DFT results

MnReIr8 (P4/m, No. 83), spiral magnetic structure, 120° turn angle; AM05; theoretical band gap E_g 0.0 eV
Al6P3As2Sb (P3m1, No. 156); LAK; theoretical band gap E_g 0.9 eV
D022 VPd3 (I4/mmm, No. 139), -2% equibiaxial strain in (001); HSE06; theoretical band gap E_g 0.0 eV
Ba2TiTaO6 (Fm-3m, No. 225); HSE06; theoretical band gap E_g 0.0 eV
Ge2H6O2S (Cmcm, No. 63), -0.75% strain applied along the [010] axis; GW (G0W0@HSE06); theoretical band gap E_g 5.7 eV
K2SrCdSb2 (Pmc2_1, No. 26); HSE06; theoretical band gap E_g 0.9 eV
Mg5Ti3 (I4/mmm); HSE06; theoretical band gap E_g 0.0 eV
Ca2NI (P6_3/mmc, No. 194); GW (G0W0@r2SCAN); theoretical band gap E_g 3.7 eV
MgRu2O6 (P-31m, No. 162); HSE06; theoretical band gap E_g 2.0 eV
NaLiBe2Sb2 (P-3m1, No. 164); PBEsol; theoretical band gap E_g 0.9 eV
BaMn3S4 (I-42d, No. 122); r²SCAN; theoretical band gap E_g 2.0 eV
Mg3ZnSe2S2 (Cmm2), 1 + 1 superlattice; HSE03; theoretical band gap E_g 3.2 eV
CuAuS2F2 (P2/m, No. 10), superlattice with a 1 + 1 repeat; LDA; theoretical band gap E_g 0.0 eV
ordered Zn0.25Cd0.75Se (P-43m, No. 215); PBEsol; theoretical band gap E_g 0.6 eV
GdPd2Al3 (P6/mmm, No. 191); HSE06; theoretical band gap E_g 0.0 eV
Ag3PSe4 (Pmn2_1, No. 31); HSE06; theoretical band gap E_g 1.4 eV